Computed values

We ran r2SCANh on KLiS (P4/nmm) and found that its cell volume V (6 atoms) is 128.8 Å³.
When Fe (I4/mmm) is calculated with MEAM (force field), the unit-cell volume (2 atoms) is 23.37 Å³ and the volume per atom is 11.69 Å³.
We ran r2SCAN+rVV10 on CsPa₃O₂N₄ (C2/m) and found that its volume of the unit cell (40 atoms) is 709.2 Å³.
We ran r2SCAN on the Zr-Mn-Al compound ZrMn₂Al₅ (I4/mmm) and found that its unit-cell volume is 245.3 Å³, its number of atoms in the cell is 16 and its volume per atom is 15.33 Å³.
When potassium barium selenide (K₈BaSe₆) (I-42m) is calculated with r2SCAN+rVV10, the unit cell volume is 939.0 Å³ and the number of formula units Z is 2.
When elemental antimony (Sb) (P4/mmm) is calculated with r2SCAN+D4, the unit-cell volume (1 atom) is 29.03 Å³.
When Al₅P₃BiSb (R3m) is calculated with SevenNet-0 (machine-learned potential), the unit cell volume (hexagonal axes) is 729.4 Å³ and the number of formula units Z is 3.
When trifluorophosphine oxide (POF₃) (Pnma) is calculated with r2SCAN+D4, the unit-cell volume (Z = 4) is 311.4 Å³ and the volume per atom is 15.57 Å³.
We ran PET-OMAD-S (machine-learned potential) on CaZnGe2 (R-3m) and found that its unit cell volume (hexagonal axes, Z = 3) is 249.4 Å³ and its volume per atom is 20.78 Å³.
We ran r2SCAN+rVV10 on cesium iron bromide (Cs₂FeBr₆) (Fm-3m) and found that its unit cell volume (Z = 4) is 1156 Å³.
We ran MS1 on sodium aluminum tin telluride (NaAlSnTe₄) (I-4) and found that its unit-cell volume is 535.9 Å³ and its number of formula units Z is 2.
We ran PET-OMat-S (machine-learned potential) on cubic CaVO₃ (Pm-3m) and found that its unit-cell volume (Z = 1) is 57.08 Å³ and its volume per atom is 11.42 Å³.
We ran PBEsol on copper indium fluoride (Cu₅InF₈) (C2/m) (remark: doubtful: it relaxed to a cell whose proportions differ from the given one's by over 8%) and found that its volume of the unit cell (28 atoms) is 383.0 Å³.
We ran PBE+U on KNaCrF6 (P63mc) and found that its unit cell volume (Z = 2) is 266.8 Å³.
We ran HSE06 on La2YBiTe2 (C2) and found that its unit cell volume (12 atoms) is 395.7 Å³.
We ran r2SCAN on mercury zinc selenide (Hg₃ZnSe₄) (R3m) and found that its cell volume (hexagonal axes) is 666.4 Å³, its number of formula units Z is 3 and its volume per atom is 27.77 Å³.
We ran r2SCAN on the Fe-Ga compound Fe₅Ga (C2/m) and found that its volume of the conventional unit cell (12 atoms) is 143.5 Å³.
When Sr2Ca2MgCdP4 (Cm) is calculated with r2SCAN, the cell volume is 500.3 Å³, the number of atoms in the cell is 20 and the volume per atom is 25.01 Å³.
When potassium lanthanum silicide (KLaSi) (P4/nmm) is calculated with r2SCAN, the unit cell volume is 266.9 Å³, the number of formula units Z is 2 and the volume per atom is 44.48 Å³.
We ran r2SCAN on MgCNi₃ (Pm-3m) and found that its conventional cell volume is 54.22 Å³ and its number of atoms in the cell is 5.
We ran r2SCAN on AlBiSe (Pnma) and found that its unit cell volume (Z = 4) is 347.1 Å³ and its volume per atom is 28.92 Å³.
When barium strontium lead selenide (BaSrPb₂Se₄) (P2/m) is calculated with LDA, the volume of the conventional unit cell is 237.3 Å³ and the number of formula units Z is 1.
We ran HSE06 on C6N16 (P63/m) and found that its unit cell volume is 654.7 Å³ and its number of atoms in the cell is 44.
We ran r2SCAN on the Ti-Fe-Pd compound TiFePd₆ (P4/mmm) and found that its cell volume V (8 atoms) is 116.7 Å³.
When Ag3PSe4 (Pmn21) is calculated with PET-MAD-S 1.6 (machine-learned potential), the cell volume is 389.1 Å³ and the number of atoms in the cell is 16.
We ran rVV10 on H₂Cd₂O₃ (P-3m1) and found that its unit cell volume (Z = 1) is 80.45 Å³ and its volume per atom is 11.49 Å³.
We ran SevenNet-l3i5 (machine-learned potential) on iron platinum antimonide (FePtSb) (P-62m) and found that its cell volume V is 150.7 Å³ and its number of formula units Z is 3.
When the Sr-Ag compound Sr₄Ag (Fdd2) is calculated with r2SCAN, the unit cell volume is 1984 Å³ and the number of formula units Z is 8.
When the Hf-Zr-Zn compound HfZr₂Zn₃ (P4/mmm) is calculated with PET-OMat-S (machine-learned potential), the volume of the unit cell is 110.5 Å³ and the number of formula units Z is 1.
When sodium copper iron fluoride (NaCuFeF₆) (C2/c) is calculated with PBE, the unit-cell volume is 456.8 Å³, the number of formula units Z is 4 and the volume per atom is 12.69 Å³.
We ran r2SCAN on the Ta-V compound TaV₂ (Cmmm) and found that its conventional cell volume (Z = 4) is 179.9 Å³.
We ran r2SCANh on ordered Hg₀.₁₂₅Zn₀.₈₇₅O₂ (R-3) and found that its unit-cell volume (hexagonal axes, 72 atoms) is 720.7 Å³.